DFT results

formula; space group; functional; remark; result
Sr2Cu3Zn5; #115; r2SCAN; -; "Cu 3d orbital occupancy per atom 9.8; occupied Cu 3d band centre relative to EF -2.95 eV; Zn 3d orbital occupancy per atom 10; occupied Zn 3d band centre relative to EF -7.41 eV"
Lu3BC3; Cmcm; r²SCAN+SOC; The undoped crystal's own electrons and holes change the coefficient by 10 μV/K or more up to 10²¹ per cm³ at 300 K, up to 10²¹ at 600 K and up to 10²¹ at 900 K, and the second set's often at heavier doping and lower temperature too. Those values, of which some even have their sign reversed, hang on the overlap, and on giving electrons and holes the same relaxation time. r2SCAN can close a real gap; "intrinsic Seebeck coefficient at 300 K -4 μV K⁻¹; intrinsic Seebeck coefficient at 600 K -6 μV K⁻¹"